DFT results

At the PET-OMAD-S (machine-learned potential) level, PtRhCuAl3 in Pmm2 shows a volume of the conventional unit cell of 95.91 Å³, a number of formula units Z of 1 and a volume per atom of 15.98 Å³.
At the MACE-MPA-0 (machine-learned potential) level, Li2PdO2 in Immm shows a volume of the conventional unit cell of 108.4 Å³, a number of atoms in the cell of 10 and a volume per atom of 10.84 Å³.
At the r2SCAN+rVV10 level, zircon-type yttrium chromate(V) shows a volume of the conventional unit cell (24 atoms) of 313.2 Å³.
According to DFT-HSE06, Y2Ni4AlGe3 in P-4m2 has a volume of the conventional unit cell of 157.5 Å³ and a number of atoms in the cell of 10.
According to DFT-r2SCAN, PoAl2S4 in I4/m has a volume of the conventional unit cell (Z = 2) of 347.8 Å³.
At the DFT-r2SCAN level, CaZnAl in F-43m shows a volume of the conventional unit cell of 285.1 Å³ and a number of formula units Z of 4.
According to DFT-HSE06, Bi2In4S9 in P-3c1 has a volume of the conventional unit cell of 715.5 Å³, a number of formula units Z of 2 and a volume per atom of 23.85 Å³.
According to PET-OMat-S (machine-learned potential), Ni3Cu2Al in C2/m has a volume of the conventional unit cell of 137.1 Å³, a number of atoms in the cell of 12 and a volume per atom of 11.43 Å³.